First-principles data

At the r2SCAN level, orthorhombic Li₂InAlF₆ in Imm2, no. 44 shows a field gradient Vzz (Li) of 0.095 ×10²¹ V/m², a field gradient's asymmetry (Li) of 0.24, a quadrupole coupling size (Li) of 0.092 MHz, a highest NQR line (Li) of 0.046 MHz, a field gradient Vzz (In) of 4.19 ×10²¹ V/m² and a field gradient's asymmetry (In) of 0.96.